Computed values

| Formula | Symmetry | System | Functional | Length of lattice vector c [Å] | Volumetric mass density [g/cm^3] | Average nearest-neighbour interatomic distance [Å] | Shortest Ga nearest-neighbour distance [Å] | Longest Ga–X distance (X = first-shell neighbor) [Å] | Average Poisson strain [%] |
|---|---|---|---|---|---|---|---|---|---|
| tetragonal As$_{2}$GaIn$_{4}$Sb$_{3}$ | I$\bar{4}$m2, #119 | +2% [100] uniaxial strain | r²SCAN | 30.99 | 5.512 | 2.711 | 2.559 | 2.584 | -0.563 |